Calculated properties

According to r²SCAN, chalcopyrite silver aluminum ditelluride has a net magnetic moment of 0.00 μB/formula unit.
According to r²SCAN, Mo2N3 (space group P-62m) has a net magnetic moment of 0.00 μB/formula unit.
At the r²SCAN level, tetragonal Bi₂FeAlO₆ (space group P4/mmm, #123) (remark: another spin order may be lower) shows a net magnetic moment of 2.43 μB/formula unit.
According to r²SCAN+rVV10, orthorhombic K₂ZrTe₃ (space group Cmc2₁, #36) has a net magnetic moment of 0.00 μB/formula unit.
According to r²SCAN+U, NiMoO3 (space group Pm) has a net magnetic moment of 2.0 μB/formula unit.
According to rev-vdW-DF2, trigonal SbS (space group P3̄m1, #164) has a net magnetic moment of 0.00 μB/formula unit.
At the LDA level, monoclinic KOsOBr₄ (space group C2/m, #12) shows a net magnetic moment of 0.33 μB/formula unit.
At the r²SCAN+rVV10 level, ZrCO4 (space group I41/amd) shows a net magnetic moment of 0.00 μB/formula unit.
At the PBE level, orthorhombic Na₄Mn₄PAs₃ (space group Pmm2, #25) (remark: another spin order may be lower) shows a net magnetic moment of 6.32 μB/formula unit.
According to PBE, CaGe2F6 (space group Pmn21) has a net magnetic moment of 0.00 μB/formula unit.
At the PBE level, rhombohedral MnRuO₃ (space group R3c, #161) (remark: another spin order may be lower) shows a net magnetic moment of 3.0 μB/formula unit.
At the r²SCAN level, trigonal Rb₂Hg₃F₉ (space group P3̄m1, #164) shows a net magnetic moment of 0.00 μB/formula unit.